According to PET-OMat-S (machine-learned potential), Ni2Pd2Sn3 (Amm2) (on the lattice of Ni2Cu2Sn3) has a Hill shear modulus of 24.24 GPa, a Hill-averaged Young's modulus of 68.49 GPa, a ν (Hill average) of 0.413, an aggregate compressional wave velocity V_P of 4.167 km s⁻¹, a polycrystalline transverse sound velocity of 1.605 km s⁻¹ and a Θ_D (elastic) of 209.5 K.